Calculated properties

- yttrium bismuth telluride (Y2BiTe) (R-3m), (11-20) face, 8.7 Å film: SG4 density of states within about 0.2 eV of the Fermi level 0.623 states/eV per atom
- TaPt3 intermetallic (Pm-3m): DFT-r2SCAN density of states within about 0.2 eV of the Fermi level 1.220 states/eV per atom, mean Fermi velocity 2.623 10⁵ m/s
- titanium indium tin carbide (Ti4InSnC2) (P-6m2), (11-20) face, 7.8 Å film: DFT-HSE06 density of states within about 0.2 eV of the Fermi level 0.425 states/eV per atom
- NiZn3 intermetallic (I4/mmm): revTPSS density of states within about 0.2 eV of the Fermi level 0.280 states/eV per atom, mean Fermi velocity 8.076 10⁵ m/s
- CaCuBi intermetallic (P6_3mc): PBEsol+D3 density of states within about 0.2 eV of the Fermi level 0.071 states/eV per atom
- Hf3Pt2NiAl3 intermetallic (P-62m), +2.4% uniaxial strain along [0001]: MS2 density of states within about 0.2 eV of the Fermi level 0.394 states/eV per atom
- 1T-VTe2 (P-3m1): r2SCAN+rVV10 density of states within about 0.2 eV of the Fermi level 0.730 states/eV per atom, mean Fermi velocity 2.470 10⁵ m/s, spin polarisation near the Fermi level 73.45 %, largest spin moment on one atom 1.612 μB
- scandium gallium carbide (Sc3GaC) (P6_3/mmc): r2SCAN+D3(BJ) density of states within about 0.2 eV of the Fermi level 0.274 states/eV per atom
- D022 VAl3 (I4/mmm): DFT-r2SCAN density of states within about 0.2 eV of the Fermi level 0.209 states/eV per atom, mean Fermi velocity 2.055 10⁵ m/s, shear modulus (Hill average) 111.6 GPa, Young's modulus (Hill average) 261.7 GPa, elastic constant C11 247.4 GPa, elastic constant C12 102.0 GPa
- ZrPtSn intermetallic (P-62m): WC (remark: doubtful: the average over energy may be far from the value at the Fermi level itself, and can even change the other way) density of states within about 0.2 eV of the Fermi level 0.627 states/eV per atom
- PdSe (P42/mmc), at 6 GPa: vdW-DF3-opt1 density of states within about 0.2 eV of the Fermi level 0.311 states/eV per atom, mean Fermi velocity 3.034 10⁵ m/s
- B20 manganese silicide (P2_13), +1% uniaxial strain along [001]: DFT-PBEsol density of states within about 0.2 eV of the Fermi level 0.688 states/eV per atom, spin polarisation near the Fermi level -36.36 %, largest spin moment on one atom 0.944 μB, energy relative to the unstrained cell 1.168 meV/atom, uniaxial stress, positive in tension 3.484 GPa; vs experimental value: unstrained MnSi (B20, P213): ordered moment = 0.4 μB (for Mn, approximate, low-temperature helical phase)
- 1T-palladium ditelluride, +1.5% biaxial strain in the (10-10) plane: MGGAC density of states within about 0.2 eV of the Fermi level 0.439 states/eV per atom, mean Fermi velocity 5.843 10⁵ m/s
- SSe3TaW (P3m1): LDA (VWN) density of states within about 0.2 eV of the Fermi level 0.461 states/eV per atom
- copper iron aluminum oxide (Cu2FeAlO4) (P-3m1), +3% biaxial strain in the (10-10) plane, other dimensions held: DFT-PBEsol density of states within about 0.2 eV of the Fermi level 0.422 states/eV per atom, spin polarisation near the Fermi level -98.71 %, largest spin moment on one atom 1.014 μB, mean in-plane stress, positive in tension 13.61 GPa
- AlAsB3N3 (R3m): r2SCAN+rVV10 density of states within about 0.2 eV of the Fermi level 0.100 states/eV per atom
- Zr4W intermetallic (I4/m), on the lattice of Ta4W: DFT-r2SCAN density of states within about 0.2 eV of the Fermi level 1.031 states/eV per atom
- calcium palladium gallium silicide (CaPdGa2Si) (Imm2): DFT (LDA) density of states within about 0.2 eV of the Fermi level 0.318 states/eV per atom
- LiAgIn2 intermetallic (Fm-3m): r2SCAN+SOC density of states within about 0.2 eV of the Fermi level 0.277 states/eV per atom, mean Fermi velocity 12.91 10⁵ m/s
- Ir2PdGa3 intermetallic (P4/mmm), +4.5% shear strain between [100] and [001]: DFT-HSE06 density of states within about 0.2 eV of the Fermi level 0.197 states/eV per atom, energy relative to the unstrained cell 5.615 meV/atom, shear stress 2.562 GPa
- TiW (P4/nmm): DFT (LDA) density of states within about 0.2 eV of the Fermi level 1.444 states/eV per atom, mean Fermi velocity 3.369 10⁵ m/s
- Sr2YS3 (P-3m1): AM05 density of states within about 0.2 eV of the Fermi level 0.234 states/eV per atom
- SrRh3Zn2 intermetallic (P6/mmm): r2SCAN+rVV10 density of states within about 0.2 eV of the Fermi level 0.988 states/eV per atom
- Hf2S4Te2Zr (P3m1): vdW-DF3-opt1 density of states within about 0.2 eV of the Fermi level 0.267 states/eV per atom